DFT results

| compound | space group | functional | remark | result |
|---|---|---|---|---|
| AlV2O4 | I4_1/amd | r2SCAN+U | In frozen waves, with the same functional and other k-points, the mode nearest to the one at 254i cm⁻¹ lies at 235i, so that frequency is doubtful; In frozen waves, with the same functional and other k-points, the mode nearest to the one at 187i cm⁻¹ lies at 158i, so that frequency is doubtful | bulk modulus B 215 GPa |
| ordered Hg0.5Cd0.5Te | Pbam | r2SCAN+D3 | - | bulk modulus B 27 GPa; rigidity modulus 12 GPa; Young's modulus of elasticity 30 GPa |